Simulation summary

YUN3 (Pnma); GGA-PBE; volume of the unit cell (Z = 4) 284.0 Å³